{"formula": "β-Ga2O3", "sg": "C2/m", "case": "Ge on Ga's site next to Ge on Ga's site", "xc": "r2SCAN", "lowest energy found relative to the nearest pair (charge +2, 4.34 Å apart) [eV]": -0.09}
{"formula": "monoclinic ZrO2", "sg": "P21/c", "case": "F on O's site next to Sr on Zr's site", "xc": "r2SCAN", "lowest energy found relative to the nearest pair (charge -1, 4.91 Å apart) [eV]": 0.58, "lowest energy found relative to the nearest pair (charge -1, 5.02 Å apart) [eV]": 0.56}
{"formula": "aluminium nitride (AlN)", "case": "C on the N site neighboring Si on the Al site", "xc": "r2SCAN", "lowest energy found relative to the nearest pair (charge 0, 3.08 Å apart) [eV]": 0.86, "lowest energy found relative to the nearest pair (charge 0, 3.64 Å apart) [eV]": 0.80, "lowest energy found relative to the nearest pair (charge 0, 4.37 Å apart) [eV]": 0.79}
{"formula": "alpha-quartz SiO2", "sg": "P3221", "case": "Hf on Si's site next to N on O's site", "xc": "r2SCAN", "lowest energy found relative to the nearest pair (charge -1, 3.53 Å apart) [eV]": -0.68, "lowest energy found relative to the nearest pair (charge -1, 3.62 Å apart) [eV]": -0.83}
{"formula": "indium(III) phosphide (InP)", "case": "Se on the P site neighboring Si on the In site", "xc": "r2SCAN", "lowest energy found relative to the nearest pair (charge +2, 4.9 Å apart) [eV]": -0.36}
{"formula": "hafnon (hafnium orthosilicate)", "case": "B on the Si site neighboring F on the O site", "xc": "r2SCAN", "lowest energy found relative to the nearest pair (charge 0, 3.3 Å apart) [eV]": 1.39, "lowest energy found relative to the nearest pair (charge 0, 3.53 Å apart) [eV]": 1.46, "lowest energy found relative to the nearest pair (charge 0, 3.99 Å apart) [eV]": 1.52, "lowest energy found relative to the nearest pair (charge 0, 4.34 Å apart) [eV]": 1.45}